Formula & Space group & Functional & Remark & Result \\
\hline
Zr2TiS4Se2 & Cm & PET-MAD-S 1.6+D3(BJ) (machine-learned potential) & - & volume of the conventional unit cell (18 atoms) 402.4 Å³ \\
Zr$_2$ZnIn & P4/mmm & PET-OMAD-S (machine-learned potential) & - & volume of the conventional unit cell (Z = 1) 77.88 Å³ \\
PbHgSeTe & Pmm2 & r²SCAN & - & volume of the conventional unit cell 151.4 Å³; number of formula units Z 1 \\
ScNi2H6 & P6/mmm & r²SCAN & - & volume of the conventional unit cell 61.56 Å³; number of formula units Z 1; volume per atom 6.840 Å³ \\
LuBi$_2$O$_4$Cl & P4/mmm & revTPSS & doubtful: the result may have an error that comes from the set-up or the analysis & volume of the conventional unit cell 124.9 Å³; number of formula units Z 1 \\
Zr$_5$Pb$_3$ & P6$_3$/mcm & vdW-DF-cx & - & volume of the conventional unit cell 368.2 Å³; number of atoms in the cell 16 \\
D1a WNi$_4$ & - & SevenNet-l3i5 (machine-learned potential) & - & volume of the conventional unit cell (Z = 2) 117.1 Å³ \\
CaPtCu$_2$ & R3m & SOGGA & - & volume of the conventional unit cell (hexagonal axes, 12 atoms) 221.3 Å³ \\
MnAlSn & P4/nmm & PET-OMat-S (machine-learned potential) & - & volume of the conventional unit cell (6 atoms) 105.0 Å³ \\
PbPtTe & Pca21 & r²SCAN & - & volume of the conventional unit cell (Z = 4) 296.3 Å³ \\
HfZr$_2$Nb$_2$N$_5$ & Immm & PET-OMat-S (machine-learned potential) & - & volume of the conventional unit cell 232.1 Å³; number of formula units Z 2; volume per atom 11.61 Å³ \\
VW$_4$Ge$_3$ & I4/mcm & GGA-PBEsol & - & volume of the conventional unit cell 467.0 Å³; number of atoms in the cell 32 \\
La$_2$Ir$_5$Ga$_2$ & R-3m & r²SCAN & - & volume of the conventional unit cell (hexagonal axes, 54 atoms) 978.5 Å³; volume per atom 18.12 Å³ \\
ice VIII (dihydrogen monoxide) & I4$_1$/amd & LDA & - & volume of the conventional unit cell 126.3 Å³; number of atoms in the cell 24 \\
IrIn$_2$ & I4/mcm & r²SCAN & - & volume of the conventional unit cell (Z = 4) 240.9 Å³ \\
ZrHfC$_2$ & P-6m2 & PW91 & - & volume of the conventional unit cell 51.20 Å³; number of formula units Z 1 \\